crystal; space group; functional; unit cell volume (8 atoms) [Å³]
In3GaAs4; P-4m2; DFT (PBEsol); 214.6